Computed values

formula; space group; theory; result
Cl4 Cu1 Sr1; I4/mcm; DFT (r2SCAN); magnetization M 0.17 μB/atom
O7 Sc2 Sn2; Fd-3m; DFT (r2SCAN); mean atomic volume 11.8 Å³ per atom